Calculated properties

| compound | space group | method | remark | result |
|---|---|---|---|---|
| CoO2 (cobalt oxide) | Pnnm | r2SCAN+U+rVV10 | - | total magnetic moment 1.00 μB per formula unit |
| spinel CuGa2O4 | - | DFT (PBEsol) | another spin order may be lower | net magnetic moment 1.00 μB per formula unit |
| USbTe | P4/nmm | PBEsol+SOC | - | magnetic moment 2.08 μB/formula unit |
| MnTi2S2Se2 | C2/m | revPBE | - | net magnetic moment 3.35 μB/formula unit |